First-principles data

HSE06+D3(BJ) predicts that 1T-VS2 has a total spin moment of 1.00 μB/formula unit.

r²SCAN gives MgTi2N3 (No. 71) a total spin moment of 0.00 μB/formula unit.

HSE06 predicts that ZrSnO4 (No. 65) has a total spin moment of 0.00 μB/formula unit.

r²SCAN predicts that Ta2BC (Cmcm) has a total spin moment of 0.00 μB/formula unit.

r²SCAN predicts that Y3NiLi2Al3 (No. 189) (remark: another spin order may be lower) has a total spin moment of 2.25 μB/formula unit.

r2SCAN+U predicts that MgMnGa2O6 (No. 146) has a total spin moment of 0.00 μB/formula unit.

r²SCAN predicts that Rh5Cd2SiB2 (No. 127) has a total spin moment of 0.00 μB/formula unit.

r2SCAN+U gives BaFe2O4 (No. 9) a total spin moment of 0.00 μB/formula unit.

HSE06 gives Mg2Cr3O8 (No. 186) (remark: the magnetic order is undecided) a total spin moment of 6.00 μB/formula unit.

HSE06 gives Mg3Se2S (No. 36) a total spin moment of 0.00 μB/formula unit.

PBEsol gives Fe3In2 (No. 166) a total spin moment of 5.84 μB/formula unit.

r²SCAN predicts that VO2F (No. 9) has a total spin moment of 0.00 μB/formula unit.

r2SCAN+U+rVV10 predicts that YCoTiI7 (P-1) (remark: the magnetic order is undecided) has a total spin moment of 0.00 μB/formula unit.

r2SCAN+rVV10 predicts that Tl4BaS3 (R-3m) has a total spin moment of 0.00 μB/formula unit.

r2SCAN+D4 gives Hg(IO3)2 (P21) a total spin moment of 0.00 μB/formula unit.

PBEsol gives Ca3CoNb2O9 (No. 164) (remark: another spin order may be lower) a total spin moment of 3.0 μB/formula unit.

r²SCAN gives W3Al4Ge2 (No. 5) a total spin moment of 0.00 μB/formula unit.

r²SCAN predicts that MnPtGe2O6 (No. 65) has a total spin moment of 0.00 μB/formula unit.

r2SCAN+rVV10 gives As2O3 (No. 56) a total spin moment of 0.00 μB/formula unit.

r2SCAN+rVV10 predicts that HfZrVS6 (P312) (remark: another spin order may be lower) has a total spin moment of 1.00 μB/formula unit.

HSE06 gives TiTaReOs (No. 216) a total spin moment of 0.00 μB/formula unit.

r²SCAN predicts that Li4O(OH)2 (No. 139) has a total spin moment of 0.00 μB/formula unit.

PBE predicts that LuB (No. 63) has a total spin moment of 0.00 μB/formula unit.

r2SCAN+rVV10 predicts that ScSiBi4 (No. 129) has a total spin moment of 0.00 μB/formula unit.